First-principles data

r2SCAN+U+rVV10 predicts that orthorhombic Ag2VCl5 in Imm2, #44 has an energy offset ΔE to the next same-spin valence band of 0.02 eV.